Calculated properties

compound; symmetry; case; theory; remark; result
baddeleyite (ZrO2); -; Ca_{Zr}-Al_{Zr}; DFT-r2SCAN; the host may rearrange around Al_Zr–Ca_Zr(-1); metastable charge-state transition level (−1/−2) referenced to the VBM 1.15 eV
4H-SiC; P63mc; F_{i}-Mg_{Si}; DFT-HSE06; -; "metastable charge-state transition level (−1/−2) referenced to the VBM 2.50 eV; metastable charge-state transition level (−1/−2) under the CBM 0.64 eV; metastable charge-state transition level (−2/−3) referenced to the VBM 2.12 eV; metastable charge-state transition level (−2/−3) under the CBM 1.02 eV"
InGaZnO4; P2/m; V_{In}-Mg_{Zn}, an ordered alloy; DFT-HSE06; "the host may rearrange around Mg_Zn–v_In(0); Mg_Zn–v_In can rearrange into a lower defect"; "metastable charge-state transition level (0/−1) referenced to the VBM 1.24 eV; metastable charge-state transition level (0/−1) under the CBM 1.75 eV"
cubic Sc2O3; Ia-3; Mg on Sc's site next to Zr on Sc's site; DFT-r2SCAN; -; "metastable charge-state transition level (0/−1) referenced to the VBM 4.59 eV; metastable charge-state transition level (−1/−2) referenced to the VBM 4.58 eV"
anatase TiO2; I41/amd; H_{i}-N_{O}; DFT-HSE06; N_O–H_i(+6) may not be converged; "metastable charge-state transition level (+7/+6) referenced to the VBM 0.81 eV; metastable charge-state transition level (+7/+6) under the CBM 2.83 eV; metastable charge-state transition level (+6/+5) referenced to the VBM 2.29 eV; metastable charge-state transition level (+6/+5) under the CBM 1.36 eV"
zinc blende GaAs; F-43m; point defect H_{i}; DFT-r2SCAN; -; metastable charge-state transition level (0/−1) referenced to the VBM 0.30 eV
baddeleyite-type HfO2; -; Ti_{Hf}-S_{O}; DFT-HSE06; -; "metastable charge-state transition level (+1/0) referenced to the VBM 1.41 eV; metastable charge-state transition level (+1/0) under the CBM 4.28 eV"
α-quartz SiO2; -; Ge_{Si}-Ge_{Si}; PBE0; -; metastable charge-state transition level (0/−1) referenced to the VBM 7.42 eV
rutile SnO2; P42/mnm; Ta on Sn's site next to a vacancy of O; PBE0; -; "metastable charge-state transition level (+3/+2) referenced to the VBM 2.66 eV; metastable charge-state transition level (+2/+1) referenced to the VBM 2.64 eV"
zinc blende GaP; F-43m; H_{i}-Cd_{Ga}; DFT-HSE06; -; "metastable charge-state transition level (−1/−2) referenced to the VBM 1.56 eV; metastable charge-state transition level (−1/−2) under the CBM 0.68 eV"